With PBEsol+DMFT, we obtain for PtNiFe [Cmcm, no. 63] a largest lasting moment of a d shell in the paramagnet of 2.744 μB and a largest instantaneous moment of a d shell of 2.903 μB. Calculations on Ni2FeTe4 [C2/m, no. 12] (at 10 GPa) with PBEsol+DMFT yield a largest lasting moment of a d shell in the paramagnet of 0.381 μB, a largest instantaneous moment of a d shell of 1.667 μB and a mass enhancement of the quasiparticles of 1.327. With PBEsol+DMFT, we obtain for Fe3CrS6 [R-3, no. 148] a largest lasting moment of a d shell in the paramagnet of 1.662 μB and a largest instantaneous moment of a d shell of 2.411 μB. With PBEsol+DMFT, we obtain for half-Heusler RuZrSb a largest lasting moment of a d shell in the paramagnet of 0.127 μB, a largest instantaneous moment of a d shell of 1.454 μB and a mass enhancement of the quasiparticles of 1.074. With PBEsol+DMFT, we obtain for ZnMnSi [P4/nmm] (remark: not the ground state) a largest lasting moment of a d shell in the paramagnet of 1.794 μB and a largest instantaneous moment of a d shell of 2.500 μB. Calculations on GaAlCoIr2FeMn2 [P-4m2, no. 115] (2 + 2 superlattice) with PBEsol+DMFT yield a largest lasting moment of a d shell in the paramagnet of 3.450 μB and a largest instantaneous moment of a d shell of 3.640 μB. Calculations on SnRh3 [Pm-3m, no. 221] with PBEsol+DMFT yield a largest lasting moment of a d shell in the paramagnet of 0.096 μB, a largest instantaneous moment of a d shell of 1.231 μB and a mass enhancement of the quasiparticles of 1.181. Calculations on CuSrBaO2F2 [Cmcm, no. 63] with PBEsol+DMFT yield a largest lasting moment of a d shell in the paramagnet of 0.075 μB, a largest instantaneous moment of a d shell of 0.682 μB and a mass enhancement of the quasiparticles of 1.242. With PBEsol+DMFT, we obtain for RuCo3 [P-6m2, no. 187] a largest lasting moment of a d shell in the paramagnet of 0.734 μB, a largest instantaneous moment of a d shell of 1.615 μB and a mass enhancement of the quasiparticles of 1.919. With PBEsol+DMFT, we obtain for NbNiB [P-62m] a largest lasting moment of a d shell in the paramagnet of 0.054 μB, a largest instantaneous moment of a d shell of 1.704 μB and a mass enhancement of the quasiparticles of 1.182. With PBEsol+DMFT, we obtain for CoYSm [Immm, no. 71] (+1% biaxial strain in the (100) plane) a largest lasting moment of a d shell in the paramagnet of 0.172 μB, a largest instantaneous moment of a d shell of 1.424 μB and a mass enhancement of the quasiparticles of 1.158. Calculations on PbRhCl6 [R-3m] (on the lattice of BaRhCl6) with PBEsol+DMFT yield a largest lasting moment of a d shell in the paramagnet of 0.595 μB and a largest instantaneous moment of a d shell of 1.385 μB.